HSE06 gives LaGa (Pm-3m) a density of states within about 0.2 eV of the Fermi level of 0.349 states/eV per atom and a mean Fermi velocity of 5.442 10⁵ m/s.
r2SCAN with HSE06's shift predicts that amorphous 55SiO2–37CaO–8TiO2 (mol%) (remark: a learned potential made the glass) has a calculated Tauc gap of 4.512 eV and a refractive index at 633 nm of 1.660.
r2SCAN with HSE06 band edges gives a Sn-on-Ca antisite defect in perovskite SnCaO3 (in the growth that favours it most) a formation energy with Fermi level at valence band top (charge +2) of -5.06 eV and a formation energy with Fermi level at valence band top (charge 0) of 1.34 eV.
HSE06 predicts that a vacancy on the S sublattice in Bi2AgLiS4 (P2/m) (site 2m at 0.24 0 0.75) (remark: further charges may be stable) has a transition level above valence band (+2/0) of 0.45 eV and a transition level below conduction band (+2/0) of 0.73 eV.
HSE06 predicts that a vacancy on the N sublattice in VCa3N3 (Cmcm) (site 8g at 0.19 0.62 0.25) has a transition level above valence band (+2/+1) of 0.17 eV, a transition level below conduction band (+2/+1) of 1.71 eV, a transition level above valence band (+1/0) of 1.33 eV and a transition level below conduction band (+1/0) of 0.56 eV.
r2SCAN+U predicts that CaInUCl6 (P-31c) has a sizes of spin moments (with spin-orbit coupling, U) of 2.61 μB and a net spin moment (with spin-orbit coupling) of 2.90 μB per formula unit.
r2SCAN gives defect chalcopyrite Ga2HgS4 a formation energy of -0.68 eV per atom.
HSE06 gives substitutional Al on the Zr site neighboring substitutional Mg on the Hf site in ordered Hf0.5Zr0.5O2 (Pc) (an ordered alloy) (remark: the host may rearrange around Al_Zr–Mg_Hf(0); Al_Zr–Mg_Hf can rearrange into a lower defect) a net spin moment (charge 0) of 1 μB.
PBEsol gives In2SrO4 (Pnma) (-0.8% biaxial strain in the (001) plane) a calculated smallest direct gap of 2.064 eV. In the lab, unstrained In2SrO4 (tunnel structure, Pnma) shows a band gap of 3.6 eV.
HSE06 with spin–orbit coupling gives electrons in Ga3O7P (R3m) a highest power factor over relaxation time (300 K) of 2.5 ×10¹⁰ W/(m K² s), a highest power factor over relaxation time (600 K) of 6.9 ×10¹⁰ W/(m K² s) and a highest power factor over relaxation time (900 K) of 12 ×10¹⁰ W/(m K² s).
PBEsol predicts that ordered Hf0.5Zr0.5Si (P4/mmm) (+2% uniaxial strain along [100]) has a lowest optical phonon at the zone centre (negative if imaginary) of 90.89 cm⁻¹.
r2SCAN gives substitutional Cd on the Ga site (12-fold site) in Ga6Cu4La (P-6m2) (1 in 18) a density of states within about 0.4 eV of the Fermi level of 0.297 states/eV per atom.